CuPtTa (Imm2, no. 44) by r2SCAN -> Im ε_inter at ħω = 0.5 eV 19, Im ε_inter at ħω = 0.75 eV 25, Im ε_inter at ħω = 1 eV 21, Im ε_inter at ħω = 1.25 eV 21, Im ε_inter at ħω = 1.5 eV 25, Im ε_inter at ħω = 2 eV 17
CoFeLa2 (R3m, no. 160) by r2SCAN+rVV10 -> bulk modulus 34 GPa
NbMnRuAl (F-43m) by r2SCAN -> density of states at the Fermi energy 0.48 per eV per atom
amorphous Zr48Al31Hf21 oxynitride with 29% N by r2SCAN+rVV10 (remark: a learned potential made the glass) -> clamped-ion relative permittivity 5.10, static dielectric constant κ 22.7